| formula | space group | case | method | remark | ΔE_f [eV atom⁻¹] |
|---|---|---|---|---|---|
| orthorhombic AgCNTe | Pnnm | - | PET-OMat-S (machine-learned potential) | - | 0.3 |
| hexagonal Ta₂AgAl₃ | P6₃/mmc | - | r²SCAN | - | -0.3 |
| monoclinic TaTi₂Si₃ | P2/m | - | PBEsol | - | -0.5 |
| monoclinic V₃B₇ | C2/m | - | r²SCAN | - | -0.7 |
| tetragonal MoNi₉Ge₂ | P4/mmm | - | r²SCAN | - | -0.1 |
| monoclinic Ti₂Bi₅Se₁₂ | C2/m | - | BEEF-vdW | - | -0.5 |
| Ti8Fe6IrRh | I4/mmm | - | r²SCAN | doubtful | -0.4 |
| Bi2Ta3Se6 | P63/mcm | - | r2SCAN+rVV10 | - | -0.7 |
| monoclinic NiFeHfO₅ | P2₁/c | - | r2SCAN+U+rVV10 | - | -2.3 |
| LaYCu2O2Se2 | P4mm | - | r²SCAN | - | -2.2 |
| monoclinic K₃Ta₂AsS₁₁ | Cc | - | revPBE | it relaxed far from the starting structure | -0.8 |
| Rh3Ge | I4/mcm | - | r²SCAN | - | -0.3 |
| monoclinic Ag₂SiS₃ | Cc | - | PBEsol | - | -0.4 |
| trigonal Pb₂Cd₃SnS₆ | P3m1 | - | MS-PBEl | - | -0.4 |
| cubic ZrRh₂ | Fd3̄m | - | MACE-MPA-0 (machine-learned potential) | - | -0.6 |
| cubic Y₂Pt₂S₇ | Fd3̄m | - | r²SCAN | - | -1.3 |
| ZnS2 | Pa-3 | - | HSE06 | - | -0.5 |
| tetragonal Sr₃Ge₂O₇ | I4/mmm | - | r²SCAN | - | -2.6 |
| triclinic Rb₄Ge₂Sb₂OS₇Br₂ | P1 | - | vdW-DF-cx | - | -1.0 |
| hexagonal ScAlB₄ | P6/mmm | superlattice period 2 + 2 | mBEEF | - | -0.5 |
| hexagonal TaGe₂ | P6₂22 | - | PBEsol | - | -0.3 |
| rhombohedral Cs₄Pm₃YS₈ | R3̄m | - | r2SCAN+rVV10 | - | -2.2 |
| orthorhombic Ca₇IrN₆ | Ibam | - | r²SCAN | - | -0.8 |
| tetragonal Na₂MgPd₂ | I4/mmm | - | r²SCAN | - | -0.3 |
| tetragonal Ti₂CuAl₅ | P4/mmm | - | r²SCAN | - | -0.3 |
| trigonal Cs₃LaU₂O₉ | P3̄m1 | - | r²SCAN | - | -3.0 |
| monoclinic Al₆PAs₃Sb₂ | Pm | - | PET-MAD-S 1.6 (machine-learned potential) | - | -0.5 |
| SrPtPuO6 | P-31c | - | r²SCAN | - | -2.1 |
| monoclinic TiTeS | C2/m | - | r2SCAN+rVV10 | - | -1.2 |
| PtGeS | Pca21 | - | r2SCAN+D4 | - | -0.7 |
| monoclinic Ag₄ZnP₁₂ | P2₁/c | - | r²SCAN | - | -0.1 |
| MgRuGa | Pmmm | - | HSE06 | - | -0.3 |